Calculated properties

formula, symmetry, theory, remark, net moment [μB/atom]
V3AuN, Pm-3m, r²SCAN, -, 0.00
Ag5O2(PO4)2, P-1, r²SCAN, -, 0.00
orthorhombic Ti4LaBa2TlO12, No. 38, r²SCAN, -, 0.00
orthorhombic Mn2LiNaCs2Te4, No. 21, PBEsol+U, not the ground state, 1.00
SrMg2Ga2N4, Cm, r²SCAN, -, 0.00
cubic ZnLu2Se4, No. 227, r²SCAN, -, 0.00
rhombohedral Sn3Ni8Mn5, No. 166, r²SCAN, -, 1.43
tetragonal Al3Pt4TiY2, No. 115, r²SCAN, -, 0.00